Simulation summary

## CsGe in I4₁/acd
r²SCAN+SOC results
spin splitting of the valence band: 0.00 meV
valence-band spin-splitting constant: 0.00 eV Å
conduction-band spin splitting Δc: 0.00 meV
spin-splitting coefficient αCB: 0.00 eV Å

## GaIn₃TeSe₃ in R3m, ε_[112̄0] = -1.6%, uniaxial
r²SCAN+D3(BJ) results
average volume per atom: 30 Å³/atom